Computed values

Within r²SCAN, AgCdCuS$_{4}$Sn (I-4) (temperature: 300) is found to have a c-axis κ$_{lat}$ at 300 K from first-principles Boltzmann transport (r²SCAN) of 1.90 W/(m·K).
Al$_{4}$O$_{9}$Rh$_{2}$ (P-3c1) (temperature: 300) was studied in r²SCAN, where its c-axis κ$_{lat}$ at 300 K from first-principles Boltzmann transport (r²SCAN) equals 24.55 W/(m·K).
InLiNiZr (F-43m) (temperature: 300) was studied in r²SCAN, where its c-axis κ$_{lat}$ at 300 K from first-principles Boltzmann transport (r²SCAN) equals 14.19 W/(m·K).
Within r²SCAN, B$_{3}$CaO$_{7}$Sc (P2$_{1}$) (temperature: 300) is found to have a c-axis κ$_{lat}$ at 300 K from first-principles Boltzmann transport (r²SCAN) of 10.98 W/(m·K).
Within r²SCAN, Mg4Cd2SeS5 (P3m1) (temperature: 300) is found to have a c-axis κ$_{lat}$ at 300 K from first-principles Boltzmann transport (r²SCAN) of 3.01 W/(m·K).
Within r²SCAN, Ba$_{2}$O$_{5}$Sc$_{2}$ (Ima2) (temperature: 300) is found to have a c-axis κ$_{lat}$ at 300 K from first-principles Boltzmann transport (r²SCAN) of 3.85 W/(m·K).
ordered NaInSb$_{3.5}$As$_{0.5}$ (P2$_{1}$/m) (temperature: 300) was studied in r²SCAN, where its c-axis κ$_{lat}$ at 300 K from first-principles Boltzmann transport (r²SCAN) equals 0.39 W/(m·K).
Within r²SCAN, CuHfS$_{3}$Tl (Cmcm) (temperature: 300) is found to have a c-axis κ$_{lat}$ at 300 K from first-principles Boltzmann transport (r²SCAN) of 1.92 W/(m·K).